Calculated properties

r²SCAN+rVV10 gives tetragonal Ga2Te4Zn (I-42m) (at 600 K) an a-axis lattice thermal conductivity of a single 100 nm grain of 2.3 W/(m K), an intragranular κ_lat along the b axis (grain size 100 nm) of 2.3 W/(m K) and an intragrain lattice thermal conductivity along c for a grain size of 100 nm of 1.6 W/(m K). r2SCAN meta-GGA predicts that wurtzite-stannite Cu2GeS4Zn (Pmn21) (at 600 K) has an a-axis lattice thermal conductivity of a single 100 nm grain of 2.3 W/(m K), an intragranular κ_lat along the b axis (grain size 100 nm) of 1.9 W/(m K) and an intragrain lattice thermal conductivity along c for a grain size of 100 nm of 2.3 W/(m K). r2SCAN meta-GGA gives triclinic AsBiMgO5 (P-1) (at 300 K) an a-axis lattice thermal conductivity of a single 100 nm grain of 2.7 W/(m K), an intragranular κ_lat along the b axis (grain size 100 nm) of 2.9 W/(m K) and an intragrain lattice thermal conductivity along c for a grain size of 100 nm of 2.9 W/(m K). r2SCAN meta-GGA gives monoclinic ErLiO2 (at 600 K) an a-axis lattice thermal conductivity of a single 100 nm grain of 2.4 W/(m K), an intragranular κ_lat along the b axis (grain size 100 nm) of 2.5 W/(m K) and an intragrain lattice thermal conductivity along c for a grain size of 100 nm of 2.2 W/(m K). r²SCAN+rVV10 gives ZnSnSbP (I212121) (at 600 K) an a-axis lattice thermal conductivity of a single 100 nm grain of 3.3 W/(m K), an intragranular κ_lat along the b axis (grain size 100 nm) of 3.6 W/(m K) and an intragrain lattice thermal conductivity along c for a grain size of 100 nm of 2.5 W/(m K). r²SCAN+U gives trigonal AsCrO6Sr (P312) (at 600 K) an a-axis lattice thermal conductivity of a single 100 nm grain of 2.7 W/(m K), an intragranular κ_lat along the b axis (grain size 100 nm) of 2.7 W/(m K) and an intragrain lattice thermal conductivity along c for a grain size of 100 nm of 1.4 W/(m K). r2SCAN meta-GGA gives orthorhombic GeKNaO3 (Pna21) (at 300 K) an a-axis lattice thermal conductivity of a single 100 nm grain of 1.4 W/(m K), an intragranular κ_lat along the b axis (grain size 100 nm) of 1.2 W/(m K) and an intragrain lattice thermal conductivity along c for a grain size of 100 nm of 1.5 W/(m K). r2SCAN meta-GGA predicts that tetragonal N2NiSr2 (I4/mmm) (at 600 K) has an a-axis lattice thermal conductivity of a single 100 nm grain of 3.3 W/(m K), an intragranular κ_lat along the b axis (grain size 100 nm) of 3.3 W/(m K) and an intragrain lattice thermal conductivity along c for a grain size of 100 nm of 3.8 W/(m K).